{"formula": "orthorhombic Sc3GeS2", "sg": "Immm", "case": "wavelength: 633, thickness: 10", "xc": "DFT (PBEsol)", "b* color value (+ yellow, − blue)": 3, "C* (CIE L*C*h)": 3, "α_sol (flat surface) [%]": 54, "luminous transmittance in daylight (10 nm film) [%]": 32, "photon-energy span of the hyperbolic band [eV]": 0.00, "633 nm reflectivity contrast between light polarizations [points]": 4}